Task: estimate the r2SCAN+rVV10 with HSE06 band edges result for C on the Sb site in barium antimonide (Ba5Sb4) (Cmce) (crystallographic site 8f, atomic coordinates (0, 0.11, 0.61)).
Answer: ZPL (h⁺ capture at q = -1) 0.45 eV, lattice reorganization energy λ (h⁺ capture, initial q = -1) 0.21 eV, mean phonon energy ħω for hole capture at q = -1 25 meV, HR factor S, lower limit (h⁺ capture, charge state -1) 8.2 and classical activation energy for non-radiative capture of a hole by the defect with charge -1 0.07 eV

Task: estimate the r2SCAN+rVV10 with HSE06 band edges result for a Se-on-As antisite defect in InAsSe3 (Cmc2_1) (remark: further charges may be stable).
Answer: ZPL (h⁺ capture at q = -1) 0.62 eV, lattice reorganization energy λ (h⁺ capture, initial q = -1) 0.26 eV, mean phonon energy ħω for hole capture at q = -1 15 meV, HR factor S, lower limit (h⁺ capture, charge state -1) 17.3, classical activation energy for non-radiative capture of a hole by the defect with charge -1 0.12 eV and vertical emission energy for radiative hole capture by the -1 state 0.36 eV

Q: What does r2SCAN with HSE06 band edges give for O on the P site in luzonite-type Ga3InP4 (P-43m)?
A: The ZPL energy for electron capture by the 0 charge state is 1.17 eV, the Franck–Condon shift for electron capture at charge 0 is 0.91 eV, the mean energy of the phonons coupled to electron capture by a center of charge 0 is 9 meV, the lower bound on the electron–phonon coupling strength (Huang–Rhys S) for electron capture at defect charge 0 is 103.3 and the classical electron capture barrier for charge state 0 is 0.02 eV.

Q: What does r2SCAN+rVV10 with HSE06 band edges give for P on the S site in strontium gold sulfide (SrAu2S2) (I4_1/amd)?
A: The ZPL energy for electron capture by the 0 charge state is 1.45 eV, the Franck–Condon shift for electron capture at charge 0 is 0.28 eV, the mean energy of the phonons coupled to electron capture by a center of charge 0 is 27 meV, the lower bound on the electron–phonon coupling strength (Huang–Rhys S) for electron capture at defect charge 0 is 10.4, the classical electron capture barrier for charge state 0 is 1.22 eV and the PL peak position for radiative electron capture by the 0 charge state is 1.17 eV.

Task: estimate the r2SCAN with HSE06 band edges result for Ce on the Hf site in m-HfO2 (remark: further charges may be stable).
Answer: ZPL (h⁺ capture at q = -1) 3.72 eV, lattice reorganization energy λ (h⁺ capture, initial q = -1) 0.89 eV, mean phonon energy ħω for hole capture at q = -1 76 meV, HR factor S, lower limit (h⁺ capture, charge state -1) 11.6 and vertical emission energy for radiative hole capture by the -1 state 2.83 eV

Task: estimate the HSE06 result for a vacancy on the O sublattice in magnesium niobium oxide (MgNb2O6) (Pbcn) (crystallographic site 8d, x/a = 0.08, y/b = 0.12, z/c = 0.59) (remark: further charges may be stable).
Answer: ZPL (h⁺ capture at q = +1) 3.66 eV, lattice reorganization energy λ (h⁺ capture, initial q = +1) 1.23 eV, mean phonon energy ħω for hole capture at q = +1 78 meV, HR factor S, lower limit (h⁺ capture, charge state +1) 15.8, classical activation energy for non-radiative capture of a hole by the defect with charge +1 1.21 eV and vertical emission energy for radiative hole capture by the +1 state 2.43 eV

Task: estimate the r2SCAN with HSE06 band edges result for a vacancy on the O sublattice in SnTe3O8 (Ia-3) (Wyckoff 16c, x = 0.17, y = 0.17, z = 0.17) (remark: further charges may be stable).
Answer: ZPL (h⁺ capture at q = 0) 2.38 eV, lattice reorganization energy λ (h⁺ capture, initial q = 0) 1.14 eV, mean phonon energy ħω for hole capture at q = 0 43 meV, HR factor S, lower limit (h⁺ capture, charge state 0) 26.6, classical activation energy for non-radiative capture of a hole by the defect with charge 0 0.34 eV and vertical emission energy for radiative hole capture by the 0 state 1.24 eV

Q: What does r2SCAN with HSE06 band edges give for a vacancy on the Sr sublattice in SrBi6O20P4 (P-1)?
A: The ZPL energy for electron capture by the -1 charge state is 3.89 eV, the Franck–Condon shift for electron capture at charge -1 is 1.47 eV, the mean energy of the phonons coupled to electron capture by a center of charge -1 is 66 meV, the classical electron capture barrier for charge state -1 is 1.00 eV, the PL peak position for radiative electron capture by the -1 charge state is 2.42 eV and the emission bandwidth at 300 K for electron capture by a center of charge -1 is 0.79 eV.

Task: estimate the r2SCAN with HSE06 band edges result for a S-on-In antisite defect in gold indium sulfide (AuInS) (P2_1/c).
Answer: ZPL (h⁺ capture at q = 0) 0.70 eV, lattice reorganization energy λ (h⁺ capture, initial q = 0) 0.39 eV, mean phonon energy ħω for hole capture at q = 0 8 meV, HR factor S, lower limit (h⁺ capture, charge state 0) 46.8 and classical activation energy for non-radiative capture of a hole by the defect with charge 0 0.06 eV

Q: What does r2SCAN with HSE06 band edges give for a Rb-on-Nd antisite defect in rubidium neodymium molybdenum oxide (RbNdMo2O8) (Pbcn)?
A: The ZPL energy for electron capture by the -1 charge state is 2.76 eV, the Franck–Condon shift for electron capture at charge -1 is 1.52 eV, the mean energy of the phonons coupled to electron capture by a center of charge -1 is 59 meV, the classical electron capture barrier for charge state -1 is 0.25 eV, the PL peak position for radiative electron capture by the -1 charge state is 1.24 eV and the emission bandwidth at 300 K for electron capture by a center of charge -1 is 0.78 eV.

Task: estimate the r2SCAN+rVV10 with HSE06 band edges result for O on the P site in SnMgAsP (I2_12_12_1).
Answer: ZPL (h⁺ capture at q = -1) 0.93 eV, lattice reorganization energy λ (h⁺ capture, initial q = -1) 0.39 eV, mean phonon energy ħω for hole capture at q = -1 22 meV, HR factor S, lower limit (h⁺ capture, charge state -1) 17.6, classical activation energy for non-radiative capture of a hole by the defect with charge -1 0.19 eV and vertical emission energy for radiative hole capture by the -1 state 0.54 eV

Task: estimate the r2SCAN+rVV10 with HSE06 band edges result for Ge on the B site in h-BN (P6_3/mmc) (remark: The perfect crystal gains by a distortion that a defect or a carrier set off in another calculation, so it is probably unstable at 0 K, and these numbers are for the undistorted form).
Answer: ZPL energy for electron capture by the +1 charge state 2.85 eV, Franck–Condon shift for electron capture at charge +1 0.91 eV, mean energy of the phonons coupled to electron capture by a center of charge +1 88 meV, lower bound on the electron–phonon coupling strength (Huang–Rhys S) for electron capture at defect charge +1 10.4 and PL peak position for radiative electron capture by the +1 charge state 1.94 eV

Task: estimate the r2SCAN with HSE06 band edges result for interstitial O in SrY2O4 (Cmcm).
Answer: ZPL (h⁺ capture at q = -2) 2.50 eV, lattice reorganization energy λ (h⁺ capture, initial q = -2) 1.27 eV, mean phonon energy ħω for hole capture at q = -2 45 meV, HR factor S, lower limit (h⁺ capture, charge state -2) 28.4, classical activation energy for non-radiative capture of a hole by the defect with charge -2 0.30 eV and vertical emission energy for radiative hole capture by the -2 state 1.23 eV

Task: estimate the r2SCAN with HSE06 band edges result for F on the S site in marrite (PbAgAsS3) (4e (0.28, 0.05, 0.16)) (remark: further charges may be stable).
Answer: ZPL (h⁺ capture at q = -1) 1.17 eV, lattice reorganization energy λ (h⁺ capture, initial q = -1) 0.49 eV, mean phonon energy ħω for hole capture at q = -1 17 meV, HR factor S, lower limit (h⁺ capture, charge state -1) 29.0, classical activation energy for non-radiative capture of a hole by the defect with charge -1 0.24 eV and vertical emission energy for radiative hole capture by the -1 state 0.68 eV

Task: estimate the r2SCAN with HSE06 band edges result for Cl on the O site in NASICON-type NaSn2P3O12 (R-3c) (crystallographic site 36f, atomic coordinates (0.02, 0.19, 0.91)).
Answer: ZPL (h⁺ capture at q = -1) 3.78 eV, lattice reorganization energy λ (h⁺ capture, initial q = -1) 1.41 eV, mean phonon energy ħω for hole capture at q = -1 76 meV, classical activation energy for non-radiative capture of a hole by the defect with charge -1 1.00 eV, vertical emission energy for radiative hole capture by the -1 state 2.37 eV and emission FWHM at 300 K for hole capture in charge state -1 0.81 eV

Q: What does r2SCAN+rVV10 with HSE06 band edges give for an interstitial Cu atom in PdI2O6 (Pbca)?
A: The ZPL (h⁺ capture at q = 0) is 1.99 eV, the lattice reorganization energy λ (h⁺ capture, initial q = 0) is 0.36 eV, the vertical emission energy for radiative hole capture by the 0 state is 1.63 eV and the emission FWHM at 300 K for hole capture in charge state 0 is 0.39 eV.

Task: estimate the r2SCAN with HSE06 band edges result for N on O's site in CaSc2O4 (Fd-3m) (remark: further charges may be stable).
Answer: ZPL energy for electron capture by the 0 charge state 3.38 eV, Franck–Condon shift for electron capture at charge 0 1.12 eV, mean energy of the phonons coupled to electron capture by a center of charge 0 61 meV, lower bound on the electron–phonon coupling strength (Huang–Rhys S) for electron capture at defect charge 0 18.4, classical electron capture barrier for charge state 0 1.13 eV and PL peak position for radiative electron capture by the 0 charge state 2.26 eV

Task: estimate the HSE06 result for interstitial O in Sn3GeO8 (Immm).
Answer: ZPL energy for electron capture by the +1 charge state 2.08 eV, Franck–Condon shift for electron capture at charge +1 1.55 eV, mean energy of the phonons coupled to electron capture by a center of charge +1 91 meV, lower bound on the electron–phonon coupling strength (Huang–Rhys S) for electron capture at defect charge +1 17.2 and classical electron capture barrier for charge state +1 0.04 eV

Q: What does r2SCAN with HSE06 band edges give for Zn vacancy in CuZn2AlSe4 (I-42m) (remark: further charges may be stable)?
A: The ZPL energy for electron capture by the -1 charge state is 1.37 eV.

Task: estimate the r2SCAN with HSE06 band edges result for a vacancy on the Cl sublattice in BaCl2·H2O (Pnma) (Wyckoff 4c, x = 0.4, y = 0.25, z = 0.38).
Answer: ZPL (h⁺ capture at q = 0) 5.19 eV, lattice reorganization energy λ (h⁺ capture, initial q = 0) 0.94 eV, mean phonon energy ħω for hole capture at q = 0 41 meV, HR factor S, lower limit (h⁺ capture, charge state 0) 23.1, classical activation energy for non-radiative capture of a hole by the defect with charge 0 4.77 eV and vertical emission energy for radiative hole capture by the 0 state 4.25 eV

Q: What does r2SCAN with HSE06 band edges give for Al on Zr's site in Cs2ZrF6 (P-3m1) (remark: further charges may be stable)?
A: The ZPL energy for electron capture by the 0 charge state is 5.32 eV, the Franck–Condon shift for electron capture at charge 0 is 2.52 eV, the mean energy of the phonons coupled to electron capture by a center of charge 0 is 56 meV, the lower bound on the electron–phonon coupling strength (Huang–Rhys S) for electron capture at defect charge 0 is 45.4, the classical electron capture barrier for charge state 0 is 0.78 eV and the PL peak position for radiative electron capture by the 0 charge state is 2.80 eV.

Q: What does r2SCAN with HSE06 band edges give for O on the P site in PtSi3P2 (P1) (Wyck. 1a, frac. coords. 0.94 0.56 0.6)?
A: The ZPL (h⁺ capture at q = 0) is 0.58 eV, the lattice reorganization energy λ (h⁺ capture, initial q = 0) is 0.21 eV, the mean phonon energy ħω for hole capture at q = 0 is 28 meV, the HR factor S, lower limit (h⁺ capture, charge state 0) is 7.4, the classical activation energy for non-radiative capture of a hole by the defect with charge 0 is 0.16 eV and the vertical emission energy for radiative hole capture by the 0 state is 0.37 eV.

Q: What does HSE06 give for Fe on the Ti site in tetragonal TiBaO3 (P4mm) (remark: By its imaginary polar vibration the perfect crystal would distort at 0 K, and these numbers are for the undistorted form)?
A: The ZPL (h⁺ capture at q = -2) is 2.45 eV, the lattice reorganization energy λ (h⁺ capture, initial q = -2) is 0.90 eV, the mean phonon energy ħω for hole capture at q = -2 is 78 meV, the HR factor S, lower limit (h⁺ capture, charge state -2) is 11.5, the classical activation energy for non-radiative capture of a hole by the defect with charge -2 is 0.67 eV and the vertical emission energy for radiative hole capture by the -2 state is 1.55 eV.

Q: What does r2SCAN+rVV10 with HSE06 band edges give for a vacancy on the In sublattice in indium gallium arsenide (InGa2As3) (Cc)?
A: The ZPL (h⁺ capture at q = 0) is 0.70 eV, the lattice reorganization energy λ (h⁺ capture, initial q = 0) is 0.28 eV, the mean phonon energy ħω for hole capture at q = 0 is 14 meV, the HR factor S, lower limit (h⁺ capture, charge state 0) is 19.9, the classical activation energy for non-radiative capture of a hole by the defect with charge 0 is 0.16 eV and the vertical emission energy for radiative hole capture by the 0 state is 0.42 eV.